First-principles data

crystal	space group	method	magnetic moment per formula unit [μB]
rhombohedral LiSb(CO3)2	R-3	r2SCAN meta-GGA	0.00
triclinic LiBe5NOF12	P1	HSE06+D3	0.00
rhombohedral Be2ScTaO6	R-3	r2SCAN meta-GGA	0.00
tetragonal TlF	P4/nmm	r2SCAN+rVV10	0.00